Simulation summary

- Ba₃SnTeS₄ (Cmcm): r²SCAN+rVV10 shifted to the HSE06 gap refractive index at long wavelengths 2.30, electronic permittivity 5.28, refractive index at 589 nm 2.43, birefringence at long wavelengths 0.029, birefringence at 589 nm 0.032, Abbe number 13
- Cs₂NaZnF₆ (Fm3̄m): HSE formation energy -2.37 eV/atom
- MoAlGe (P3212): r²SCAN mean interband ε2 from 800 to 2500 nm 15
- LiAsTeO₆ (P3̄1c): r²SCAN formation energy -1.37 eV/atom
- Sc₂Si₄O₁₁ (P1̄): DFT-LDA calculated band gap 4.04 eV
- Ca₂YbRuO₆ (P2₁/c): r²SCAN shifted to the HSE06 gap refractive index at 589 nm (nearly perpendicular to the bc plane) 2.35, refractive index at 589 nm (at 3° from c) 2.37, refractive index at 589 nm (along b) 2.40
- ilmenite-type sodium metabismuthate: r²SCAN vibrational free energy (50 K) 57 meV/atom, vibrational free energy (100 K) 55 meV/atom, vibrational free energy (200 K) 43 meV/atom, vibrational free energy (298 K) 24 meV/atom, vibrational free energy (600 K) -74 meV/atom, vibrational free energy (1000 K) -260 meV/atom
- V₅Ge₃ (P6₃/mcm): r²SCAN magnetisation 0.17 T, spin polarisation at Fermi level 20 %
- FeB-type TiSi (Pnma), +1.6% biaxial strain in the (100) plane: HSE (remark: without LO-TO splitting) highest zone-center phonon frequency 455 cm-1
- NbVAu (Fmm2): r²SCAN resistivity times mean free path along worst axis 18.3 ×10⁻¹⁶ Ω m²
- BaInAlTe₄ (P4/nbm): r²SCAN lattice thermal conductivity in its best direction at 300 K by the Boltzmann equation in r2SCAN 2.17 W/(m K), rise in the lattice thermal conductivity in r2SCAN at 300 K with one isotope of each element 0.91 %
- MgB2 on BeTe(001): r²SCAN with HSE06 band edges (remark: this method failed its lab check) electron barrier 1.19 eV, hole barrier 1.22 eV